Simulation summary

With self-consistent phonons (a learned potential corrected by PBEsol, on DFT's structure as the potential relaxed it when warm), we obtain for IrPS (space group Pmn21, orthorhombic) (temperature: 300) a static frequency of the softest mode that doubles the cell at 300 K by SCPH in a potential corrected to PBEsol of 78 cm⁻¹, a static frequency of the lowest optical mode at Γ at 300 K by SCPH in a potential corrected to PBEsol of 130 cm⁻¹, a volume at 300 K by SCPH in a potential corrected to PBEsol of 15.46 Å³ per atom and a vibrational entropy at 300 K by SCPH in a potential corrected to PBEsol of 62.1 J/(mol K). Calculations on ordered Cs1.5Na1.5Bi (space group R-3m, rhombohedral) with self-consistent phonons (a learned potential corrected by PBEsol, on DFT's structure as the potential relaxed it when warm) yield a static frequency of the softest mode that doubles the cell at 300 K by SCPH in a potential corrected to PBEsol of 9 cm⁻¹, a static frequency of the lowest optical mode at Γ at 300 K by SCPH in a potential corrected to PBEsol of 26 cm⁻¹, a static frequency of the lowest optical mode at Γ, if it's polar, at 300 K by SCPH in a potential corrected to PBEsol of 26 cm⁻¹, a lowest static frequency in the superlattice at 300 K by SCPH in a potential corrected to PBEsol of 9 cm⁻¹, a vibrational entropy at 300 K by SCPH in a potential corrected to PBEsol of 229.2 J/(mol K) and a vibrational free energy at 300 K by SCPH in a potential corrected to PBEsol of -100.6 meV per atom.